trigonal Sr-Hg-In compound Sr2HgIn3 (P3m1) by r2SCAN → unit cell volume 178.4 Å³, number of atoms in the cell 6
Ba(N3)2 (P21/m) by r²SCAN+rVV10 → cell volume 222.2 Å³, number of atoms in the cell 14
413 MAX phase Ti4AlN3 by PBEsol → conventional cell volume 177.1 Å³, number of formula units Z 2
zinc blende ZnTe by bond-order (force field) → volume of the conventional unit cell (Z = 4) 219.1 Å³, volume per atom 27.39 Å³
orthorhombic Ag-Al compound Ag4Al (Cmmm) by PET-OMat-S (machine-learned potential) → volume of the unit cell 188.1 Å³, number of formula units Z 2
La8CoMn7O24 (Pm-3m) by r²SCAN+U → unit cell volume (40 atoms) 470.8 Å³
cubic lanthanum metal (Fm-3m) by r²SCAN+rVV10 → volume of the conventional unit cell 3845 Å³, number of atoms in the cell 104, volume per atom 36.97 Å³
cubic dilithium sulfide by r2SCAN → unit cell volume (Z = 4) 184.3 Å³, volume per atom 15.36 Å³